Calculated properties

Formula	Space group	Functional	Volume of the unit cell (hexagonal axes, Z = 3) [Å³]
ZnNiIrBa	No. 160	HSE06 hybrid DFT	262.6
NaBiSe2	R-3m	GGA-PBEsol	316.5